Calculated properties

YbPt5 in P6/mmm (+0.8% uniaxial strain along [0001]) was studied in MACE-MPA-0 (machine-learned potential), where its energy relative to the unstrained cell equals 0.875 meV/atom and its uniaxial stress, positive in tension equals 1.904 GPa.

rhombohedral BaTiO₃ (uniaxially strained by +0.75% along [11-20]) was studied in rigid-ion Morse (force field) (remark: doubtful), where its energy relative to the unstrained cell equals 0.506 meV/atom and its uniaxial stress, positive in tension equals 1.646 GPa.

Ag₂HgSiSe₃Te in Cm, No. 8 ((010) plane strained biaxially by -1.5%) was studied in PET-OMat-S (machine-learned potential), where its energy relative to the unstrained cell equals 2.543 meV/atom and its mean in-plane stress, positive in tension equals -0.980 GPa.

Within PBEsol, monoclinic Cu₂GeS₃ (ε_biax = +1.5% in the (010) plane, all other strains zero) is found to have an energy relative to the unstrained cell of 4.794 meV/atom and a mean in-plane stress, positive in tension of 2.763 GPa.

Within MACE-MPA-0 (machine-learned potential), V2GaC in P63/mmc (+1.2% biaxial strain in the (10-10) plane) is found to have an energy relative to the unstrained cell of 3.215 meV/atom and a mean in-plane stress, positive in tension of 3.524 GPa.

ordered Mg₀.₇₅Zn₀.₂₅O in Pm-3m, No. 221 ((001) plane strained biaxially by +2%) was studied in N12, where its energy relative to the unstrained cell equals 6.132 meV/atom and its mean in-plane stress, positive in tension equals 5.434 GPa.

GaSb ((001) plane strained biaxially by +2%) was studied in r2SCAN+D4, where its energy relative to the unstrained cell equals 6.155 meV/atom and its mean in-plane stress, positive in tension equals 1.703 GPa.

SrO3 in Aea2 (+4.5% shear strain between [100] and [010]) was studied in r2SCAN+D4, where its energy relative to the unstrained cell equals 2.941 meV/atom and its shear stress equals 1.487 GPa.

Within r²SCAN, CdGaSbS in R3m, No. 160 (ε_biax = -2.4% in the (11-20) plane, all other strains zero) is found to have an energy relative to the unstrained cell of 14.50 meV/atom and a mean in-plane stress, positive in tension of -3.537 GPa.

In₂Al₂PAs₃ in Cmm2, No. 35 ((001) plane strained biaxially by +3%) was studied in PBEsol+D3(BJ), where its energy relative to the unstrained cell equals 11.55 meV/atom and its mean in-plane stress, positive in tension equals 2.551 GPa.

Within PET-OMat-S (machine-learned potential), NaMnPO5 in P-1 (+4.5% shear strain between [001] and [010]) is found to have an energy relative to the unstrained cell of 2.138 meV/atom and a shear stress of 1.383 GPa.

Within r²SCAN, ordered Mg₀.₅Zn₀.₅O in I4₁/amd, No. 141 (uniaxially strained by -2.4% along [001]) is found to have an energy relative to the unstrained cell of 3.531 meV/atom and a uniaxial stress, positive in tension of -5.052 GPa.

Ti₂Pd₃NiGe₃ in Amm2, No. 38 ((001) plane strained biaxially by +3%) was studied in SevenNet-l3i5 (machine-learned potential), where its energy relative to the unstrained cell equals 15.68 meV/atom and its mean in-plane stress, positive in tension equals 5.247 GPa.

Within PET-OMat-S+D3(BJ) (machine-learned potential), LaZnGeI in R-3m, No. 166 ((0001) plane strained biaxially by +3.6%) is found to have an energy relative to the unstrained cell of 19.97 meV/atom and a mean in-plane stress, positive in tension of 2.963 GPa.

Within r2SCAN+SOC, stannite Cu₂HgGeS₄ ((110) plane strained biaxially by +1%) is found to have an energy relative to the unstrained cell of 1.664 meV/atom and a mean in-plane stress, positive in tension of 1.337 GPa.

Within rVV10, Ta₂Se in P4/nmm, No. 129 ((001) plane strained biaxially by -2%) (remark: doubtful) is found to have an energy relative to the unstrained cell of 14.60 meV/atom.

Within r²SCAN, Rh2CoPtAl4 in R-3m (-1% biaxial strain in the (0001) plane) (remark: doubtful) is found to have an energy relative to the unstrained cell of 3.406 meV/atom and a mean in-plane stress, positive in tension of -4.172 GPa.

Within SevenNet-0 (machine-learned potential), YRhH₆ in R-3m, No. 166 (under uniaxial strain of -3% in the [0001] direction, other dimensions fixed) is found to have an energy relative to the unstrained cell of 3.646 meV/atom and a uniaxial stress, positive in tension of -4.545 GPa.

Within vdW-DF-cx, TiNbN₂ in P4/mmm, No. 123 ((001) plane strained biaxially by -1.6%) (remark: doubtful) is found to have an energy relative to the unstrained cell of 12.65 meV/atom.

Within MACE-MPA-0 (machine-learned potential), In₂BiSb in P2₁/m, No. 11 ((100) plane strained biaxially by +0.75%) is found to have an energy relative to the unstrained cell of 0.528 meV/atom and a mean in-plane stress, positive in tension of 0.361 GPa.

Within PBEsol, Hg₅SSeTe₃ in R3m, No. 160 (uniaxially strained by +1% along [0001]) is found to have an energy relative to the unstrained cell of 0.557 meV/atom and a uniaxial stress, positive in tension of 0.570 GPa.

Within MACE-MPA-0 (machine-learned potential), Ba₃IrO₆ in C2/m, No. 12 ((010) plane strained biaxially by +1.2%) is found to have an energy relative to the unstrained cell of 1.728 meV/atom and a mean in-plane stress, positive in tension of 1.288 GPa.

Within PET-OMat-S (machine-learned potential), K₂PtS₂ in Immm, No. 71 ((010) plane strained biaxially by +2%) is found to have an energy relative to the unstrained cell of 5.521 meV/atom and a mean in-plane stress, positive in tension of 1.716 GPa.

Within PET-MAD-S 1.6 (machine-learned potential), MgZn₄Se₃Te₂ in Cm, No. 8 ((001) plane strained biaxially by +1%) is found to have an energy relative to the unstrained cell of 1.145 meV/atom and a mean in-plane stress, positive in tension of 0.745 GPa.